First-principles data

BeHgS2 (space group I-42d) by HSE06+D3 => theoretical direct band gap 2.65 eV, ρ_calc 6.19 g/cc, formation energy with respect to competing phases 27 meV atom⁻¹
TbTlTe2 (space group R-3m) by HSE06 (remark: 4f levels left out) => theoretical direct band gap 1.90 eV, theoretical electronic band gap E_g with SOC included 0.84 eV
WMnCaSrO6 (space group F-43m) by r2SCAN+U => theoretical direct band gap 1.71 eV, theoretical electronic band gap E_g with SOC included 1.67 eV
Ta4Ir5Sb5 (space group I-4) by HSE06 => theoretical direct band gap 2.06 eV, theoretical electronic band gap E_g with SOC included 1.54 eV, theoretical lowest direct bandgap including spin-orbit interaction 1.93 eV